Task: estimate the DFT-r2SCAN result for tetragonal CsPb2Br5 [I4/mcm, No. 140].
Answer: modulus of elasticity in shear (isotropic) 8.99 GPa, Young's modulus (isotropic average) 22.4 GPa, Poisson coefficient ν in the isotropic approximation 0.248, elastic stiffness coefficient c11 32.0 GPa, elastic stiffness coefficient c12 19.2 GPa and elastic stiffness coefficient c13 7.8 GPa